Calculated properties

r2SCAN+rVV10 gives Y2ZrS5 (Pmc21) (no spin) a density of 4.35 g/cm3 and an E<sub>coh</sub> per atom of 5.92 eV per atom.

r2SCAN + spin-orbit coupling predicts that HgAu<sub>2</sub>Ba<sub>2</sub>H<sub>6</sub> (C2/m, monoclinic) has a valence-band spin splitting Δ<sub>v</sub> of 0.00 meV, a VB spin-splitting coefficient α of 0.00 eV Å, a conduction band spin-splitting energy of 0.00 meV and a CB spin-splitting coefficient α of 0.00 eV Å.

HSE06 predicts that BaNiZnF6 (P312) has a wavenumber of the lowest-lying optical phonon at the Brillouin zone centre (negative if imaginary) of 82.31 cm⁻¹.

r2SCAN predicts that Gd3CuGeS7 (P63) (remark: without LO-TO splitting) has a maximum zone-center phonon frequency (no LO-TO splitting) of 428 cm⁻¹.

r2SCAN gives Pt<sub>7</sub>Sr<sub>2</sub>O<sub>18</sub> (P-1, triclinic) a Pt 5d electron count per atom (filled states) of 7.5, an occupied Pt 5d band center relative to the Fermi level of -4.42 eV, an O 2p electron count per atom (filled states) of 4.8 and an occupied O 2p band center relative to the Fermi level of -3.92 eV.

PET-OMat-S (machine-learned potential) gives Pb<sub>2</sub>Mn<sub>2</sub>Ba (I4/mmm, tetragonal) an average volume per atom of 28.4 A^3/atom.

HSE06 predicts that the (001) face of CuMg<sub>2</sub>As<sub>2</sub>O<sub>8</sub> (P-1, triclinic) (film 6.2 angstroms in thickness) has a calculated bandgap of 4.04 eV.

HSE12s predicts that CuPdScMg (F-43m, cubic) has a D(E) averaged from about 0.2 eV below to about 0.2 eV above E<sub>F</sub> of 0.551 states/eV per atom and an average v<sub>F</sub> of 6.685 10⁵ m/s.

r2SCAN+rVV10 shifted to the HSE06 gap gives CuRbBr<sub>2</sub>F (P2<sub>1</sub>/m, monoclinic) a refractive index along a* (λ = 589 nm) of 1.87, a refractive index n<sub>c</sub> at 589 nm of 2.01 and a refractive index at 589 nm for light polarized along b of 2.66.

HSE06 + spin-orbit coupling gives hole transport in Al<sub>2</sub>Ba<sub>3</sub>P<sub>4</sub> (C2/c, monoclinic) a maximum PF/τ at 300 K of 7.0 ×10¹⁰ W/(m K² s), a maximum PF/τ at 600 K of 18 ×10¹⁰ W/(m K² s) and a maximum PF/τ at 900 K of 27 ×10¹⁰ W/(m K² s).

r2SCAN gives c-boron nitride a Fröhlich coupling constant α<sub>h</sub> of 0.64 and a dimensionless Fröhlich coupling strength for conduction electrons of 0.47.

r2SCAN gives YSeO<sub>3</sub>F (P2<sub>1</sub>/c, monoclinic) an effective mass of electrons of 1.70 mₑ.

r2SCAN gives alumina (C2/m, monoclinic) (at a temperature of 600 K) an upper cut-off frequency enclosing 50% of the integrated spectral thermal conductivity κ(ω) for 100 nm grains of 142 cm⁻¹ and an upper cut-off frequency enclosing 90% of the integrated spectral thermal conductivity κ(ω) for 100 nm grains of 329 cm⁻¹.

r2SCAN gives the (111) surface of A15 V3Ga (Pm-3n) (ending in half a plane of Ga over 3 V) a shift of the outer Ga atoms toward the vacuum, relative to the slab midplane of -0.17 angstrom.

HSE06 predicts that C<sub>12</sub>H<sub>10</sub>Br<sub>2</sub>O<sub>6</sub> (P2<sub>1</sub>/c, monoclinic) has a calculated smallest direct gap of 2.80 eV and a calculated E<sub>g</sub> (with SOC) of 2.80 eV.

HSE06 gives GeIBr (P3m1, trigonal) a calculated smallest direct gap of 2.84 eV, a calculated E<sub>g</sub> (with SOC) of 2.64 eV and a calculated spin-orbit-corrected direct band-gap energy of 2.69 eV.

HSE06 predicts that LiIn2PTe2 (I-4m2) has a calculated bandgap of 1.61 eV.

r2SCAN+rVV10 gives La4PtPTe2 (P2/m) an average QTAIM charge of La of 1.59 e, an average QTAIM charge of Pt of -1.89 e, an average QTAIM charge of P of -1.83 e and an average QTAIM charge of Te of -1.32 e.

r2SCAN predicts that Ru<sub>2</sub>GdSi<sub>2</sub> (I4/mmm, tetragonal) has a Si 3p electron count per atom (filled states) of 2.7 and an occupied Si 3p band center relative to the Fermi level of -3.51 eV.

r2SCAN predicts that the (001) face of Ag<sub>3</sub>Ca<sub>4</sub>Li (Pmm2, orthorhombic) has a molecular NH<sub>3</sub> adsorption energy (DFT, r2SCAN) of -0.76 eV.

r2SCAN gives Rh<sub>5</sub>Ti<sub>2</sub>P (Pbam, orthorhombic) a Ti 3d PDOS at E<sub>F</sub> (states/eV/Ti atom) of 0.057, a Rh 4d PDOS at E<sub>F</sub> (states/eV/Rh atom) of 0.12 and a P 3p PDOS at E<sub>F</sub> (states/eV/P atom) of 0.029.

r2SCAN+U predicts that Mn<sub>7</sub>Li<sub>4</sub>O<sub>16</sub> (R-3m, rhombohedral) (remark: the magnetic order is undecided) has a maximum magnetic moment on an individual atom of 3.22 μB, a volume magnetization μ<sub>0M</sub> of 0.13 T, a magnitude of the spin polarisation of the Fermi-level density of states of 100 % and an energy advantage of parallel spin alignment over the best alternative arrangement of -1 meV per magnetic atom.

r2SCAN+rVV10 predicts that Pa<sub>2</sub>I<sub>8</sub>Cl (C2/m, monoclinic) has an energy above the convex hull of 72 meV per atom, an E<sub>coh</sub> per atom of 3.56 eV per atom, a density of 4.61 g/cm3 and a formation energy with SOC of -1.140 eV per atom.

r2SCAN predicts that Cr<sub>2</sub>CN (P6<sub>3</sub>/mmc, hexagonal) has an energy relative to competing phases of 166 meV per atom and an electronic density of states at the Fermi level N(E<sub>F</sub>) of 0.59 per eV per atom.